We ran r2SCAN+rVV10 with HSE06 band edges on Se_In in monoclinic In2Se3 (space group Cc, No. 9) (site 4a at 0.03 0.26 0.5, in the growth that favours it most) (remark: further charges may be stable) and found that its energy of formation for net charge +3 with the electron chemical potential at the VBM is 0.78 eV, its energy of formation for net charge +2 with the electron chemical potential at the VBM is 0.93 eV, its energy of formation for net charge +1 with the electron chemical potential at the VBM is 0.94 eV, its energy of formation for net charge 0 with the electron chemical potential at the VBM is 1.20 eV and its energy of formation for net charge -1 with the electron chemical potential at the VBM is 1.88 eV.

We ran r2SCAN with HSE06 band edges on O_i in monoclinic CdSO4·H2O (space group P21/c, No. 14) (in the growth that favours it most) and found that its energy of formation for net charge +1 with the electron chemical potential at the VBM is 2.14 eV, its energy of formation for net charge 0 with the electron chemical potential at the VBM is 3.19 eV, its energy of formation for net charge -1 with the electron chemical potential at the VBM is 6.35 eV and its energy of formation for net charge -2 with the electron chemical potential at the VBM is 10.35 eV.

When Co_Ga in monoclinic Ga2Na8O7 (space group P21/c, No. 14) (site 4e at 0.19 0.72 0.15, in the growth that favours it most) is calculated with r2SCAN with HSE06 band edges, the energy of formation for net charge +2 with the electron chemical potential at the VBM is -1.83 eV, the energy of formation for net charge +1 with the electron chemical potential at the VBM is -1.83 eV and the energy of formation for net charge -1 with the electron chemical potential at the VBM is 3.44 eV.

When Co_Zn in monoclinic Zn2Li3SbO6 (space group C2/m, No. 12) (in the growth that favours it most) is calculated with r2SCAN with HSE06 band edges, the energy of formation for net charge +2 with the electron chemical potential at the VBM is -3.18 eV, the energy of formation for net charge +1 with the electron chemical potential at the VBM is -2.34 eV, the energy of formation for net charge 0 with the electron chemical potential at the VBM is 0.10 eV and the energy of formation for net charge -1 with the electron chemical potential at the VBM is 4.57 eV.

We ran r2SCAN with HSE06 band edges on V_Ca in monoclinic Ca4GeN4 (space group P21/c, No. 14) (site 4e at 0.35 0.66 0.23, in the growth that favours it most) and found that its energy of formation for net charge +1 with the electron chemical potential at the VBM is 3.02 eV, its energy of formation for net charge -1 with the electron chemical potential at the VBM is 5.02 eV and its energy of formation for net charge -2 with the electron chemical potential at the VBM is 6.18 eV.

We ran r2SCAN with HSE06 band edges on N on Se's site in Cu2HgSnSeS3 (space group Cm) (in the growth that favours it most) and found that its energy of formation for net charge 0 with the electron chemical potential at the VBM is 3.50 eV and its energy of formation for net charge -1 with the electron chemical potential at the VBM is 3.55 eV.

We ran r2SCAN+rVV10 with HSE06 band edges on H_i in tetradymite-type Bi2Te2Se (space group R-3m, No. 166) (in the growth that favours it most) and found that its energy of formation for net charge +1 with the electron chemical potential at the VBM is 1.09 eV, its energy of formation for net charge 0 with the electron chemical potential at the VBM is 1.80 eV and its energy of formation for net charge -1 with the electron chemical potential at the VBM is 2.81 eV.

When C_Sb in monoclinic Al2GaSb3 (space group Cc, No. 9) (site 4a at 0.12 0.25 0.88, in the growth that favours it most) is calculated with r2SCAN+rVV10 with HSE06 band edges, the energy of formation for net charge 0 with the electron chemical potential at the VBM is 2.25 eV and the energy of formation for net charge -1 with the electron chemical potential at the VBM is 2.27 eV.

When Zn on Ga's site in Ga(IO3)3 (space group P63) (in equilibrium with the phases into which the crystal would decompose) is calculated with r2SCAN with HSE06 band edges (remark: further charges may be stable), the energy of formation for net charge +3 with the electron chemical potential at the VBM is -0.36 eV, the energy of formation for net charge +2 with the electron chemical potential at the VBM is 0.10 eV, the energy of formation for net charge +1 with the electron chemical potential at the VBM is 0.80 eV, the energy of formation for net charge 0 with the electron chemical potential at the VBM is 1.49 eV and the energy of formation for net charge -1 with the electron chemical potential at the VBM is 2.76 eV.

We ran r2SCAN with HSE06 band edges on Fe on Zn's site in BaZn2O3 (space group Immm) (in the growth that favours it most) and found that its energy of formation for net charge +2 with the electron chemical potential at the VBM is -2.74 eV, its energy of formation for net charge +1 with the electron chemical potential at the VBM is -1.87 eV and its energy of formation for net charge 0 with the electron chemical potential at the VBM is 0.66 eV.

When Mg on In's site in In3GaO6 (space group R-3) (in the growth that favours it most) is calculated with r2SCAN with HSE06 band edges (remark: further charges may be stable), the energy of formation for net charge +2 with the electron chemical potential at the VBM is 0.84 eV, the energy of formation for net charge +1 with the electron chemical potential at the VBM is 1.53 eV, the energy of formation for net charge 0 with the electron chemical potential at the VBM is 2.09 eV and the energy of formation for net charge -1 with the electron chemical potential at the VBM is 3.14 eV.

When Mg on Si's site in 4H-SiC (space group P63mc) (site 2a at 0 0 0, in the growth that favours it most) is calculated with r2SCAN with HSE06 band edges (remark: further charges may be stable), the energy of formation for net charge -1 with the electron chemical potential at the VBM is 4.92 eV and the energy of formation for net charge -2 with the electron chemical potential at the VBM is 6.21 eV.

When O_As in orthorhombic In2Ca3As4 (space group Pnnm, No. 58) (site 4g at 0.26 0.57 0, in the growth that favours it most) is calculated with r2SCAN+rVV10 with HSE06 band edges, the energy of formation for net charge +1 with the electron chemical potential at the VBM is 1.78 eV, the energy of formation for net charge 0 with the electron chemical potential at the VBM is 2.25 eV and the energy of formation for net charge -1 with the electron chemical potential at the VBM is 2.74 eV.

We ran r2SCAN with HSE06 band edges on N_Al in B1 AlN (in the growth that favours it most) and found that its energy of formation for net charge +2 with the electron chemical potential at the VBM is 7.07 eV, its energy of formation for net charge +1 with the electron chemical potential at the VBM is 7.79 eV, its energy of formation for net charge 0 with the electron chemical potential at the VBM is 9.09 eV, its energy of formation for net charge -1 with the electron chemical potential at the VBM is 11.29 eV, its energy of formation for net charge -2 with the electron chemical potential at the VBM is 12.68 eV and its energy of formation for net charge -3 with the electron chemical potential at the VBM is 15.69 eV.

We ran r2SCAN+rVV10 with HSE06 band edges on F_Te in orthorhombic ZnCd2Te2Se (space group Cmc21, No. 36) (in the growth that favours it most) and found that its energy of formation for net charge +1 with the electron chemical potential at the VBM is 0.37 eV, its energy of formation for net charge 0 with the electron chemical potential at the VBM is 1.91 eV, its energy of formation for net charge -1 with the electron chemical potential at the VBM is 2.71 eV and its energy of formation for net charge -2 with the electron chemical potential at the VBM is 5.40 eV.

We ran r2SCAN+rVV10 with HSE06 band edges on Br_i in orthorhombic ThSrBr6 (space group Pmma, No. 51) (in the growth that favours it most) and found that its energy of formation for net charge +1 with the electron chemical potential at the VBM is 1.43 eV, its energy of formation for net charge 0 with the electron chemical potential at the VBM is 3.19 eV and its energy of formation for net charge -1 with the electron chemical potential at the VBM is 5.39 eV.

When Cl_O in triclinic C6H5K2NaO7 (space group P-1, No. 2) (site 2i at 0.41 0.09 0.2, in equilibrium with the phases into which the crystal would decompose) is calculated with r2SCAN+rVV10 with HSE06 band edges, the energy of formation for net charge +1 with the electron chemical potential at the VBM is -0.09 eV, the energy of formation for net charge 0 with the electron chemical potential at the VBM is 2.90 eV and the energy of formation for net charge -1 with the electron chemical potential at the VBM is 7.00 eV.

When Mg_Al in orthorhombic Al4CaS7 (space group Pmn21, No. 31) (site 4b at 0.25 0.84 0.73, in the growth that favours it most) is calculated with r2SCAN with HSE06 band edges, the energy of formation for net charge +1 with the electron chemical potential at the VBM is 1.23 eV, the energy of formation for net charge 0 with the electron chemical potential at the VBM is 1.52 eV and the energy of formation for net charge -1 with the electron chemical potential at the VBM is 2.81 eV.

We ran r2SCAN+rVV10 with HSE06 band edges on Se_Cl in monoclinic ICl3 (space group P21/c, No. 14) (site 4e at 0.29 0.08 0.32, in equilibrium with the phases into which the crystal would decompose) and found that its energy of formation for net charge +1 with the electron chemical potential at the VBM is 2.33 eV, its energy of formation for net charge 0 with the electron chemical potential at the VBM is 3.29 eV and its energy of formation for net charge -1 with the electron chemical potential at the VBM is 4.95 eV.

We ran r2SCAN with HSE06 band edges on Mg_La in tetragonal Cu2La2O2TeS (space group P4mm, No. 99) (site 1b at 0.5 0.5 0.27, in the growth that favours it most) and found that its energy of formation for net charge 0 with the electron chemical potential at the VBM is 1.38 eV and its energy of formation for net charge -1 with the electron chemical potential at the VBM is 1.41 eV.

When H_i in monoclinic BaHfP2O8 (space group C2/m, No. 12) (in the growth that favours it most) is calculated with r2SCAN with HSE06 band edges (remark: further charges may be stable), the energy of formation for net charge +1 with the electron chemical potential at the VBM is -2.16 eV, the energy of formation for net charge 0 with the electron chemical potential at the VBM is 3.00 eV and the energy of formation for net charge -1 with the electron chemical potential at the VBM is 6.74 eV.

We ran r2SCAN with HSE06 band edges on Mg_Pt in monoclinic PtMgLa2O6 (space group P21/c, No. 14) (in the growth that favours it most) (remark: further charges may be stable) and found that its energy of formation for net charge -1 with the electron chemical potential at the VBM is 2.40 eV and its energy of formation for net charge -2 with the electron chemical potential at the VBM is 3.01 eV.

We ran r2SCAN with HSE06 band edges on V_Co in orthorhombic CoMgBO4 (space group Pnma, No. 62) (in the growth that favours it most) and found that its energy of formation for net charge +1 with the electron chemical potential at the VBM is 3.36 eV, its energy of formation for net charge 0 with the electron chemical potential at the VBM is 4.69 eV, its energy of formation for net charge -2 with the electron chemical potential at the VBM is 8.68 eV and its energy of formation for net charge -3 with the electron chemical potential at the VBM is 12.32 eV.

We ran r2SCAN with HSE06 band edges on C_P in monoclinic Ag2P3 (space group C2/m, No. 12) (site 4i at 0.32 0 0.03, in the growth that favours it most) and found that its energy of formation for net charge 0 with the electron chemical potential at the VBM is 2.50 eV and its energy of formation for net charge -1 with the electron chemical potential at the VBM is 2.75 eV.